Simulation summary

Within mBEEF, the hafnium tin zirconium phosphide HfSn3Zr4P2 [Fmmm] is found to have a unit cell volume (Z = 4) of 958.1 Å³ and a volume per atom of 23.95 Å³. Within r²SCAN, SrS2 [Immm] is found to have a unit cell volume of 160.7 Å³, a number of formula units Z of 2 and a volume per atom of 26.78 Å³. Within HSE, the barium actinium titanium sulfide BaAcTiS4 [P4/nmm] is found to have a unit cell volume (Z = 2) of 374.1 Å³. SrAu2ZnSn intermetallic [I-4m2] was studied in GGA-PBEsol, where its unit cell volume equals 226.7 Å³ and its number of formula units Z equals 2. Within r²SCAN+rVV10, C17H13FN2OS [P-1] is found to have a unit cell volume of 674.8 Å³ and a number of formula units Z of 2. Within PET-MAD-S 1.6+D3(BJ) (machine-learned potential), the rubidium potassium cadmium telluride RbKCdTe2 [I-4m2] is found to have a unit cell volume (10 atoms) of 378.9 Å³ and a volume per atom of 37.89 Å³. the zirconium niobium iodide ZrNbI5 [P-1] was studied in r²SCAN+rVV10, where its unit cell volume (Z = 2) equals 471.5 Å³. Mn5Ir intermetallic [Cmmm] was studied in r²SCAN, where its unit cell volume equals 168.6 Å³ and its number of atoms in the cell equals 12. the magnesium niobium antimonide MgNb5Sb2 [P-4m2] was studied in r²SCAN+rVV10, where its unit cell volume (Z = 1) equals 148.5 Å³. the barium magnesium hydride Ba2MgH6 [P-3m1] was studied in r²SCAN+rVV10, where its unit cell volume (Z = 1) equals 125.0 Å³ and its volume per atom equals 13.89 Å³. Within PBE+D3(BJ), Ta2O3Se [P3m1] is found to have a unit cell volume of 85.84 Å³ and a number of atoms in the cell of 6. the hafnium lead carbide Hf3PbC [Cmcm] was studied in HSE, where its unit cell volume equals 375.9 Å³ and its number of atoms in the cell equals 20. Ge3Si3N8 [Pm] was studied in PET-OMat-S (machine-learned potential), where its unit cell volume equals 162.7 Å³ and its number of formula units Z equals 1. the magnesium lead selenide MgPbSe2 [R3m] was studied in MACE-MPA-0 (machine-learned potential), where its unit cell volume (hexagonal axes) equals 397.9 Å³, its number of atoms in the cell equals 12 and its volume per atom equals 33.16 Å³. Sc2InN3 [I4/mmm] was studied in LDA, where its unit cell volume equals 135.6 Å³ and its number of formula units Z equals 2. the tin rhenium sulfide SnReS4 [P-6m2] was studied in PBE+D3(BJ), where its unit cell volume equals 117.8 Å³, its number of atoms in the cell equals 6 and its volume per atom equals 19.63 Å³.